Computed values

Crystal	Method	Remark	Result
Immm Rb2PtS2(011) on P63mc ZnO(10-10)	r²SCAN+rVV10	-	work per unit area to separate the interface into two free surfaces 0.714 J/m^2; shortest interfacial contact distance 2.44 Å; interface dipole (ID) -2.17 eV
orthorhombic CsCuO(110)/hexagonal InGaO3(0001) interface	r²SCAN+rVV10	-	work per unit area to separate the interface into two free surfaces 0.970 J/m^2; shortest interfacial contact distance 1.92 Å; interface dipole (ID) -2.39 eV
cubic MnO(100)/rhombohedral CuFeO2(01-12) interface	r²SCAN+rVV10	-	work per unit area to separate the interface into two free surfaces 1.41 J/m^2; shortest interfacial contact distance 1.99 Å; interface dipole (ID) -1.29 eV
Pmmn CuTe(001) on Pa-3 FeS2(100)	r²SCAN+rVV10	this method failed a lab check: work of separation	work per unit area to separate the interface into two free surfaces 0.325 J/m^2
cubic ZnS(110)/tetragonal SnO2(110) interface, fit 2	r²SCAN+rVV10	-	work per unit area to separate the interface into two free surfaces 0.760 J/m^2; shortest interfacial contact distance 1.67 Å; interface dipole (ID) -0.995 eV
orthorhombic CaTiO3(010)/orthorhombic V2MoO8(010) interface	r²SCAN+rVV10	-	work per unit area to separate the interface into two free surfaces 2.22 J/m^2; shortest interfacial contact distance 1.93 Å; interface dipole (ID) -4.55 eV
cubic MgAg(110)/hexagonal AlN(10-10) interface	r²SCAN+rVV10	this method failed a lab check: work of separation	work per unit area to separate the interface into two free surfaces 1.57 J/m^2
I4/mcm CuAl2(211) on Fm-3m YSb(100)	r²SCAN+rVV10	-	work per unit area to separate the interface into two free surfaces 1.30 J/m^2; shortest interfacial contact distance 2.57 Å; contact potential Vc 0.149 eV
rhombohedral PtCoO2(0001)/cubic CdO(100) interface	r²SCAN+rVV10	this method failed a lab check: work of separation	work per unit area to separate the interface into two free surfaces 2.72 J/m^2
Pnma SrHfO3(010) on P4mm BaTiO3(100)	r²SCAN+rVV10	-	work per unit area to separate the interface into two free surfaces 3.10 J/m^2; shortest interfacial contact distance 1.92 Å; interface dipole (ID) -2.83 eV
cubic KBr(100)/tetragonal SnO2(100) interface, fit 2	r²SCAN+rVV10	-	work per unit area to separate the interface into two free surfaces 0.493 J/m^2; shortest interfacial contact distance 2.54 Å; interface dipole (ID) -2.39 eV
cubic ZnS(110)/orthorhombic RuAs2(010) interface	r²SCAN+rVV10	-	work per unit area to separate the interface into two free surfaces 1.25 J/m^2; shortest interfacial contact distance 2.44 Å; interface dipole (ID) 0.31 eV
trigonal Ni2In3(0001)/cubic Pd(110) interface, fit 4	r²SCAN+rVV10	-	work per unit area to separate the interface into two free surfaces 3.97 J/m^2; shortest interfacial contact distance 2.55 Å; contact potential Vc -0.509 eV
R-3m TlBiTe2(0001) on P63/mmc WS2(0001)	r²SCAN+rVV10	-	work per unit area to separate the interface into two free surfaces 0.24 J/m^2; shortest interfacial contact distance 3.16 Å; interface dipole (ID) -0.24 eV
P63/mmc WSe2(0001) on P-4m2 AlInP2(001) [zincblende (100)], fit 4	r²SCAN+rVV10	-	work per unit area to separate the interface into two free surfaces 0.342 J/m^2; shortest interfacial contact distance 3.01 Å; interface dipole (ID) -0.364 eV
tetragonal MoSi2(101)/tetragonal BPO4(100) interface	r²SCAN+rVV10	this method failed a lab check: work of separation	work per unit area to separate the interface into two free surfaces 0.203 J/m^2